Simulation summary

compound & symmetry & method & remark & result \\
\hline
TaW₂MoS₈ & P3m1 & r²SCAN+D3(BJ) & - & conventional cell volume 219.4 Å³; number of atoms in the cell 12; volume per atom 18.28 Å³ \\
Zr₂ZnSi & P4/mmm & PBEsol & - & volume of the unit cell 69.98 Å³; number of formula units Z 1; volume per atom 17.49 Å³ \\
Hf₂SeS₃ & Pm & r²SCAN+D3(BJ) & - & cell volume V 280.6 Å³; number of formula units Z 2 \\
Zn₂AuAlSe₄ & I4̄2m & r²SCAN & - & cell volume V 375.4 Å³; number of atoms in the cell 16; volume per atom 23.46 Å³ \\
Ca₂MgAg₄Ga₃ & P4̄m2 & PBEsol & - & unit cell volume (10 atoms) 206.3 Å³ \\
Ta₂RhPt & P4/mmm & r²SCAN & - & conventional cell volume 63.36 Å³; number of formula units Z 1; volume per atom 15.84 Å³ \\
Li₄CuAgSb₂ & P4̄m2 & r²SCAN & - & unit cell volume 134.7 Å³; number of atoms in the cell 8 \\
LaAl₅ & P6/mmm & r²SCAN+rVV10 & - & cell volume V (Z = 1) 119.2 Å³ \\
BaPdCuGa₂ & P4/nmm & r²SCAN & - & cell volume V (Z = 2) 211.8 Å³; volume per atom 21.18 Å³ \\
Cu₂AuIn₂ & P3m1 & SG4 & - & cell volume V (Z = 1) 87.46 Å³ \\
thortveitite (Sc₂Si₂O₇) & C2/m & r²SCAN+rVV10 & - & volume of the conventional unit cell (22 atoms) 251.5 Å³ \\
Sr2ScAgTe4 & P2/m & r²SCAN & - & conventional cell volume (Z = 1) 255.1 Å³ \\
ZnIn₂GeN₄ & Pc & r²SCAN+rVV10 & - & unit-cell volume 212.2 Å³; number of formula units Z 2 \\
trigonal Te & P3121 & PBE+D3(BJ) & - & volume of the unit cell (3 atoms) 96.04 Å³ \\
MgCd2ZnTe4 & Pmm2 & WC & - & unit cell volume 257.3 Å³; number of formula units Z 1 \\
Pd₃Au₃Sn₂ & R3̄m & MACE-MPA-0 (machine-learned potential) & - & cell volume V (hexagonal axes) 440.6 Å³; number of atoms in the cell 24; volume per atom 18.36 Å³ \\
Zr₅TiGa₂C₂ & Amm2 & SevenNet-l3i5 (machine-learned potential) & - & cell volume 349.0 Å³; number of formula units Z 2 \\
farringtonite-type Co₃(PO₄)₂ & - & HSE06 & - & volume of the unit cell (Z = 2) 322.9 Å³ \\
Na₂AgI₃ & P3̄m1 & r²SCAN & - & unit cell volume (Z = 1) 192.3 Å³; volume per atom 32.04 Å³ \\
Rb₂UTiO₆ & R3m & r²SCAN & - & volume of the conventional unit cell (hexagonal axes) 418.5 Å³; number of formula units Z 3; volume per atom 13.95 Å³ \\
tetragonal SrWO₄ & - & mBEEF & - & unit cell volume (Z = 4) 365.5 Å³ \\
InGaWO₆ & P3̄1c & r²SCAN & - & cell volume V 206.0 Å³; number of atoms in the cell 18; volume per atom 11.45 Å³ \\
CdBr₂·2H₂O & C2/m & r²SCAN+rVV10 & - & volume of the conventional unit cell (18 atoms) 276.1 Å³ \\
Tl₂PdBr₅Cl & I4mm & r²SCAN+rVV10 & - & cell volume V (18 atoms) 513.2 Å³ \\
CrB₄ & Immm & r²SCAN+rVV10 & - & conventional cell volume (Z = 2) 73.38 Å³; volume per atom 7.338 Å³ \\
Ag₃InGeO₅ & P2/c & r²SCAN & - & unit-cell volume (40 atoms) 540.0 Å³ \\
MoNi & P4/nmm & EAM (force field) & doubtful: it relaxed to a cell whose proportions differ from the given one's by over 8% & cell volume 55.26 Å³; number of formula units Z 2 \\
Cs₂NaNbOF₅ & I4mm & r²SCAN & - & unit cell volume 350.0 Å³; number of formula units Z 2 \\
ZrGe₂SiO₈ & C2 & PBE & - & unit cell volume 431.3 Å³; number of formula units Z 2; volume per atom 17.97 Å³ \\
Si-I & - & PBE & - & cell volume V 164.2 Å³; number of atoms in the cell 8 \\
Hg4SeTe3 & P3m1 & r²SCAN+D3(BJ) & - & unit cell volume (8 atoms) 267.2 Å³ \\
MnSn & P4/nmm & r²SCAN & - & unit cell volume 78.68 Å³; number of atoms in the cell 4 \\